Zr2CrZn in P4/mmm | r2SCAN meta-GGA | distance to the convex hull 106 meV/atom | E_coh 4.14 eV atom⁻¹ | electronic DOS g(EF) 0.64 per eV per atom | bare electronic specific heat coefficient γ 6.04 mJ/(mol K²) | ρ 6.76 g/cm3
KCm₂F₈ in C2/m | r2SCAN meta-GGA | distance to the convex hull 0.0 meV/atom | E_coh 5.15 eV atom⁻¹ | electronic DOS g(EF) 0.63 per eV per atom | bare electronic specific heat coefficient γ 1.80 ×10⁻⁴ k_B/K per atom | ρ 6.94 g/cm3 | total magnetic moment 13 μB per formula unit
Pd₂Ba₄O in I4/mmm | r2SCAN meta-GGA | distance to the convex hull 79 meV/atom | E_coh 3.81 eV atom⁻¹ | electronic DOS g(EF) 0.64 per eV per atom | bare electronic specific heat coefficient γ 10.50 mJ/(mol K²) | ρ 5.75 g/cm3
AlFe₄Sc in F4̄3m | r2SCAN meta-GGA | distance to the convex hull 68 meV/atom | E_coh 4.52 eV atom⁻¹ | electronic DOS g(EF) 1.08 per eV per atom | bare electronic specific heat coefficient γ 15.36 mJ/(mol K²) | ρ 5.95 g/cm3